DFT results

With GAM, we obtain for the Ag-Cu-Al compound AgCuAl2 (space group I-4m2, tetragonal) a unit-cell volume of 122.7 Å³ and a number of formula units Z of 2.
Calculations on the Mn-Fe-Ir compound Mn2FeIr5 (space group Amm2, orthorhombic) with r²SCAN yield a unit-cell volume of 218.9 Å³ and a number of atoms in the cell of 16.
Calculations on Ba3Zr2S7 (space group P42/mnm) with r2SCAN+D4 yield a unit-cell volume (48 atoms) of 1282 Å³.
Calculations on titanium tungsten nitride (TiWN2) (space group P-6m2, hexagonal) with r²SCAN yield a unit-cell volume (4 atoms) of 39.64 Å³.
With HSE06, we obtain for rubidium tin antimonide (RbSn3Sb3) (space group Pnma, orthorhombic) a unit-cell volume of 1042 Å³ and a number of atoms in the cell of 28.
With r²SCAN, we obtain for magnesium cobalt ruthenium carbide (MgCo2RuC) (space group P4/mmm, tetragonal) a unit-cell volume (5 atoms) of 58.25 Å³ and a volume per atom of 11.65 Å³.
Calculations on Ca2LiPSe (space group P4/mmm, tetragonal) with LAK yield a unit-cell volume (5 atoms) of 133.0 Å³.
With r²SCAN, we obtain for Mo3FeCoNiSr4Ba2O18 (space group P3, trigonal) a unit-cell volume (30 atoms) of 375.0 Å³ and a volume per atom of 12.50 Å³.
With PBEsol, we obtain for gallium aluminum oxide (GaAl3O6) (space group R32, rhombohedral) a unit-cell volume (hexagonal axes) of 531.1 Å³ and a number of formula units Z of 6.
Calculations on indium gallium iodide (InGaI3) (space group P21/c, monoclinic) with r2SCAN+rVV10 yield a unit-cell volume (Z = 4) of 769.6 Å³ and a volume per atom of 38.48 Å³.
Calculations on barium zinc fluoride (Ba2ZnF6) (space group Cmce, orthorhombic) with r²SCAN yield a unit-cell volume (Z = 4) of 542.5 Å³ and a volume per atom of 15.07 Å³.
Calculations on lithium oxide (LiO) (space group P-62m, hexagonal) with AM05 yield a unit-cell volume (12 atoms) of 100.7 Å³.
With r²SCAN, we obtain for sodium plutonium fluoride (Na2PuF6) (space group P-3, trigonal) a unit-cell volume (18 atoms) of 226.4 Å³ and a volume per atom of 12.58 Å³.
With WC, we obtain for the Ti-Nb-Mo compound TiNb2Mo5 (space group I4/mmm, tetragonal) a unit-cell volume of 255.2 Å³ and a number of atoms in the cell of 16.
With r²SCAN, we obtain for CuCaLiSiS4 (space group I-4, tetragonal) a unit-cell volume (16 atoms) of 308.2 Å³ and a volume per atom of 19.26 Å³.
Calculations on BaSiF (space group R-3m, rhombohedral) with PBEsol yield a unit-cell volume (hexagonal axes, 18 atoms) of 404.5 Å³.
With r²SCAN, we obtain for SnAl4Ga2LiAs7 (space group R3m, rhombohedral) a unit-cell volume (hexagonal axes, 45 atoms) of 1061 Å³.
Calculations on strontium selenide (SrSe2) (space group C2/c, monoclinic) with r²SCAN yield a unit-cell volume (12 atoms) of 352.6 Å³.
With r²SCAN, we obtain for Mn2Sr2As2O (space group P-4m2, tetragonal) a unit-cell volume (Z = 1) of 150.8 Å³ and a volume per atom of 21.55 Å³.
With r2SCAN+rVV10, we obtain for rubidium zinc telluride (Rb2ZnTe2) (space group Ibam, orthorhombic) a unit-cell volume of 759.0 Å³, a number of atoms in the cell of 20 and a volume per atom of 37.95 Å³.
Calculations on the Rb-Li-Tl-Bi compound RbLiTlBi (space group R3m, rhombohedral) with r2SCAN+rVV10 yield a unit-cell volume (hexagonal axes) of 414.1 Å³ and a number of formula units Z of 3.
With r²SCAN, we obtain for ordered Hf0.25Ti0.75Si (space group Pm, monoclinic) a unit-cell volume (8 atoms) of 122.7 Å³.
Calculations on Ge20Sb3I4 (space group Pm-3n) with r2SCAN+rVV10 yield a unit-cell volume (54 atoms) of 1290 Å³.
Calculations on the Fe-Mo compound FeMo7 (space group Im-3m, cubic) with PBE yield a unit-cell volume of 244.7 Å³ and a number of atoms in the cell of 16.